- V3CrAl2O12 (C2/m): r²SCAN+U frequency of the lowest-lying optic mode at the zone centre 121 cm⁻¹